DFT results

VRuCoPt (No. 2) by r2SCAN => theoretical band gap 0.00 eV